Ta₃Ni₅O₁₂ in P1 by r²SCAN (remark: the magnetic order is undecided) → net moment 3.0 μB/formula unit
NbFe2 in Fd-3m by DFT-LDA → net moment 1.97 μB/formula unit
MoAg2 in Immm by WC (remark: doubtful; another spin order may be lower) → net moment 0.98 μB/formula unit
AlMn₂ in P6̄2m by AM05+SOC (remark: another spin order may be lower) → net moment 2.78 μB/formula unit
PaPd₃Se₄ in P4₂/mmc by r2SCAN+rVV10 (remark: the magnetic order is undecided) → net moment 0.00 μB/formula unit
K₂GeOS₂ in P1̄ by r²SCAN → net moment 0.00 μB/formula unit
Zn₅Se₄S in I4̄ by HSE → net moment 0.00 μB/formula unit
PdNiCo₄Fe₆ in C2/m by PBEsol+SOC (remark: another spin order may be lower) → net moment 24.35 μB/formula unit
Nb₂Ta₂HfScO₃N₇ in Cm by r²SCAN → net moment 0.00 μB/formula unit
stannite-type SnCdCu₂S₄ by r2SCAN+rVV10 → net moment 0.00 μB/formula unit
Fe₂O₃ in Pbcn by GGA-PBE → net moment 0.00 μB/formula unit
Ti₂CuLa₄O₁₁ in P4/mmm by HSE → net moment 0.00 μB/formula unit
CaPaPt4 in I4mm by r²SCAN → net moment 0.00 μB/formula unit
Al2SiS2 in P-3m1 by r2SCAN+D4 → net moment 0.00 μB/formula unit
Mn₂NiO₄ in Fdd2 by r2SCAN+U → net moment 0.00 μB/formula unit
V5FeO9F3 in Amm2 by PBE+U (remark: another spin order may be lower) → net moment 12.01 μB/formula unit
AuCrMg₂ in P4/mmm by r²SCAN → net moment 0.23 μB/formula unit
cinnabar (HgS) in P3221 by r2SCAN+rVV10 → net moment 0.00 μB/formula unit
1T-VTe2 in P-3m1 by BEEF-vdW (remark: other calculations of this phase find no net moment) → net moment 1.18 μB/formula unit
Ga₃Mn₂Cr₄C₃ in C2/c by r²SCAN → net moment 0.00 μB/formula unit
TiC in P6₃/mmc by r²SCAN → net moment 0.00 μB/formula unit
NbRb₇As₄ in Pmn2₁ by r2SCAN+rVV10 → net moment 0.00 μB/formula unit
FeCl₂ in R3̄m by PW91 (remark: other calculations of this phase find no net moment) → net moment 4.00 μB/formula unit
MnHoPS in P2₁/m by r2SCAN+rVV10 (remark: 4f moments left out) → net moment 0.00 μB/formula unit
Al₄InAs₅ in Cc by r2SCAN+rVV10 → net moment 0.00 μB/formula unit
TiP in P63/mmc by r2SCAN+rVV10 → net moment 0.00 μB/formula unit
Y2Cu2Ag in Cmmm by r²SCAN → net moment 0.00 μB/formula unit
Ca2Pd2Ga in C2/c by r²SCAN → net moment 0.00 μB/formula unit
alpha-FeSO₄ in Cmcm by GGA-PBE (remark: other calculations of this phase find no net moment) → net moment 4.00 μB/formula unit
MnMgBiRbO₆ in P312 by r2SCAN+rVV10 → net moment 0.00 μB/formula unit
RuRbF₆ in R3̄m by GGA-PBEsol (remark: other calculations of this phase find no net moment) → net moment 3.00 μB/formula unit
Pd₂SrAs₂ in I4/mmm by GGA-PBE → net moment 0.00 μB/formula unit